DFT results

We ran HSE03 on ordered Cd0.5Zn0.5S (space group Pmn2_1) (on the lattice of CdZnSe2) and found that its computed electronic band gap is 1.9 eV.
When Al5NbTi6 (space group Cmmm) is calculated with DFT-r2SCAN, the net magnetization is 0.1 μB per atom.
We ran DFT-r2SCAN on ordered Mg0.5Zn0.5Ag (space group P4/mmm) and found that its small-sphere absorption in water over the 400–700 nm range is 17 μm²/μm³ and its small-sphere absorption in water over the 700–1350 nm range is 2.4 μm²/μm³.
When CSi7 (space group Pmm2) (+2.4% uniaxial strain along [010]) is calculated with GFN1-xTB (tight binding), the strain energy Es is 4.823 meV atom⁻¹ and the uniaxial normal stress (compression negative) is 3.353 GPa.
When conduction electrons in Ag2BaSSe3Ti (space group P1) is calculated with r2SCAN + SOC (remark: The undoped crystal's own electrons and holes change the coefficient by 10 μV/K or more up to 10¹⁸ per cm³ at 600 K and up to 10¹⁹ at 900 K, and the second set's often at heavier doping and lower temperature too. Those values, of which some even have their sign reversed, hang on the gap, and on giving electrons and holes the same relaxation time. r2SCAN usually makes a gap too narrow. HSE06 gives these bands a gap of 1.33 eV), the max. power factor/τ (T = 300 K) is 7.3 ×10¹⁰ W/(m K² s), the max. power factor/τ (T = 600 K) is 19 ×10¹⁰ W/(m K² s) and the max. power factor/τ (T = 900 K) is 26 ×10¹⁰ W/(m K² s).
When kesterite Ag2SnTe4Zn is calculated with r2SCAN+rVV10, the enthalpy of formation is -0.2 eV/atom.
We ran DFT-HSE06 on P2PdRb2 (space group Cmcm) and found that its V/N is 29 Å³ per atom.
When conduction electrons in Cd(C2H6OS)2(SCN)2 (space group P-1) is calculated with r2SCAN + SOC, the Seebeck coefficient at 300 K and a carrier concentration of 1e+18 cm⁻³ is -691 uV/K, the Seebeck coefficient at 300 K and a carrier concentration of 1e+19 cm⁻³ is -493 uV/K, the Seebeck coefficient at 300 K and a carrier concentration of 1e+20 cm⁻³ is -296 uV/K and the Seebeck coefficient at 300 K and a carrier concentration of 1e+21 cm⁻³ is -108 uV/K.
We ran MS-B86bl on Pt3Al (space group Cmmm) and found that its density of states N(E) averaged over approximately EF ± 0.2 eV is 0.462 states/eV per atom and its Fermi-surface average of vF is 4.877 10⁵ m/s.
When As4Ca3Ga2 (space group Pnnm) is calculated with r2SCAN + SOC, the spin-orbit splitting energy Δ0 of the valence band is 0.27 eV, the spin-orbit-induced spin splitting in the valence band is 0.00 meV, the linear spin-splitting coefficient for holes is 0.00 eV Å, the CB spin splitting is 0.00 meV and the conduction-band spin-splitting constant α is 0.00 eV Å.
We ran r2SCAN shifted to the HSE06 gap on 2H-Ge0.5Si0.5 and found that its refractive index perpendicular to the c axis at 589 nm is 3.93 and its refractive index nc at 589 nm is 4.15.
When BaGeO6Pt (space group P312) (at 300 K) is calculated with DFT-r2SCAN, the phonon thermal conductivity (κph) is 4.7 W/m·K, the lattice thermal conductivity κ_pure of isotopically pure material is 4.7 W/m·K, the lattice thermal conductivity at a grain size of 100 nm is 3.5 W/m·K, the thermal diffusivity of the lattice is 2.2 mm²/s, the volumetric heat capacity at constant volume is 2.16 MJ/(m³ K) and the anharmonic phonon linewidth as a percentage of phonon frequency (weighted by heat capacity) is 1.7.
We ran DFT-r2SCAN on Fe8Ti3Y (space group R3m) and found that its ρλ product along the least favorable axis is 17.0 ×10⁻¹⁶ Ω m² and its transport spin polarization Pt is 8 %.
When a gallium antisite on the aluminum site (Ga_{Al}) in CuAu-ordered Ga0.5Al0.5N (in the growth that favours it most) is calculated with r2SCAN with HSE06 band edges, the defect formation energy E^f for a mid-gap Fermi level is 0.05 eV.
We ran r2SCAN+rVV10 with HSE06 band edges on Li on Cd's site in Cd4ZnSe5 (space group R3m) (site 3a at 0 0 0.2, in the growth that favours it most) (remark: further charges may be stable) and found that its defect formation energy E^f for a mid-gap Fermi level is 0.27 eV.
We ran DFT-r2SCAN on the (110) surface plane of GaNiTa (space group F-43m) (terminated by a half layer of GaNiTa, with GaNiTa beneath) and found that its half the trace of the surface stress tensor (tensile positive) is 1.0 N/m.